DFT results

Within PET-OMat-S (machine-learned potential), PdZr2Si2 (space group Immm) is found to have a unit cell volume (Z = 2) of 171.6 Å³.
NbNaCl6 (space group P21/c) was studied in r2SCAN+rVV10, where its unit cell volume equals 801.9 Å³ and its number of atoms in the cell equals 32.